{"compound": "La3CoSn7", "space_group": "Amm2", "method": "r²SCAN", "free-carrier plasma frequency [eV]": 3.13, "Fermi velocity vF (rms) [×10⁵ m/s]": 5.19, "resistivity–mean free path product (ρλ) [×10⁻¹⁶ Ω m²]": 28.1, "lowest Drude plasma frequency [eV]": 1.58, "maximum plasma frequency [eV]": 3.79, "ρλ product along the best axis [×10⁻¹⁶ Ω m²]": 20.2}
{"compound": "U2Tl3NaS6", "space_group": "C2/m, #12", "method": "r2SCAN+rVV10", "free-carrier plasma frequency [eV]": 0.44, "Fermi velocity vF (rms) [×10⁵ m/s]": 0.74, "resistivity–mean free path product (ρλ) [×10⁻¹⁶ Ω m²]": 234, "lowest Drude plasma frequency [eV]": 0.18, "maximum plasma frequency [eV]": 0.67, "ρλ product along the best axis [×10⁻¹⁶ Ω m²]": 138}
{"compound": "Al7Au3Ce", "space_group": "R-3c, #167", "method": "r²SCAN", "free-carrier plasma frequency [eV]": 2.99, "Fermi velocity vF (rms) [×10⁵ m/s]": 5.11, "resistivity–mean free path product (ρλ) [×10⁻¹⁶ Ω m²]": 30.8, "lowest Drude plasma frequency [eV]": 1.80, "maximum plasma frequency [eV]": 3.43, "ρλ product along the best axis [×10⁻¹⁶ Ω m²]": 24.2}
{"compound": "Sn3Co2La3", "space_group": "C2/m, #12", "method": "r²SCAN", "free-carrier plasma frequency [eV]": 1.78, "Fermi velocity vF (rms) [×10⁵ m/s]": 2.56, "resistivity–mean free path product (ρλ) [×10⁻¹⁶ Ω m²]": 43.1, "lowest Drude plasma frequency [eV]": 1.47, "maximum plasma frequency [eV]": 2.00, "ρλ product along the best axis [×10⁻¹⁶ Ω m²]": 35.5}
{"compound": "Ni3PdSe8", "space_group": "C2/m", "method": "r2SCAN+rVV10", "free-carrier plasma frequency [eV]": 2.85, "Fermi velocity vF (rms) [×10⁵ m/s]": 4.43, "resistivity–mean free path product (ρλ) [×10⁻¹⁶ Ω m²]": 27.5, "lowest Drude plasma frequency [eV]": 2.64, "maximum plasma frequency [eV]": 3.04, "ρλ product along the best axis [×10⁻¹⁶ Ω m²]": 24.4}
{"compound": "Pt4La3Si2", "space_group": "C2/m, #12", "method": "r²SCAN", "free-carrier plasma frequency [eV]": 2.96, "Fermi velocity vF (rms) [×10⁵ m/s]": 3.89, "resistivity–mean free path product (ρλ) [×10⁻¹⁶ Ω m²]": 24.7, "lowest Drude plasma frequency [eV]": 2.16, "maximum plasma frequency [eV]": 3.76, "ρλ product along the best axis [×10⁻¹⁶ Ω m²]": 17.0}
{"compound": "BaSr3Ag4", "space_group": "Im-3m", "method": "r²SCAN", "free-carrier plasma frequency [eV]": 4.70, "Fermi velocity vF (rms) [×10⁵ m/s]": 5.77, "resistivity–mean free path product (ρλ) [×10⁻¹⁶ Ω m²]": 13.4}
{"compound": "Zn4CaSr", "space_group": "F-43m, #216", "method": "r²SCAN", "free-carrier plasma frequency [eV]": 5.53, "Fermi velocity vF (rms) [×10⁵ m/s]": 6.64, "resistivity–mean free path product (ρλ) [×10⁻¹⁶ Ω m²]": 11.5}
{"compound": "CuNbGe", "space_group": "I4/mmm, #139", "method": "r²SCAN", "free-carrier plasma frequency [eV]": 3.15, "Fermi velocity vF (rms) [×10⁵ m/s]": 5.01, "resistivity–mean free path product (ρλ) [×10⁻¹⁶ Ω m²]": 25.8, "lowest Drude plasma frequency [eV]": 2.82, "maximum plasma frequency [eV]": 3.30, "ρλ product along the best axis [×10⁻¹⁶ Ω m²]": 22.2}
{"compound": "GaPtLa2", "space_group": "P21/m, #11", "method": "r²SCAN", "free-carrier plasma frequency [eV]": 3.03, "Fermi velocity vF (rms) [×10⁵ m/s]": 3.52, "resistivity–mean free path product (ρλ) [×10⁻¹⁶ Ω m²]": 20.4, "lowest Drude plasma frequency [eV]": 2.55, "maximum plasma frequency [eV]": 3.58, "ρλ product along the best axis [×10⁻¹⁶ Ω m²]": 14.7}
{"compound": "SnPd14Cr", "space_group": "P4/mmm, #123", "method": "r²SCAN", "free-carrier plasma frequency [eV]": 4.11, "Fermi velocity vF (rms) [×10⁵ m/s]": 2.81, "resistivity–mean free path product (ρλ) [×10⁻¹⁶ Ω m²]": 9.56, "lowest Drude plasma frequency [eV]": 3.68, "maximum plasma frequency [eV]": 4.31, "ρλ product along the best axis [×10⁻¹⁶ Ω m²]": 8.90}
{"compound": "Mg6Ca5Ba", "space_group": "Cmmm, #65", "method": "r²SCAN", "free-carrier plasma frequency [eV]": 3.69, "Fermi velocity vF (rms) [×10⁵ m/s]": 4.52, "resistivity–mean free path product (ρλ) [×10⁻¹⁶ Ω m²]": 18.0, "lowest Drude plasma frequency [eV]": 3.30, "maximum plasma frequency [eV]": 4.05, "ρλ product along the best axis [×10⁻¹⁶ Ω m²]": 14.9}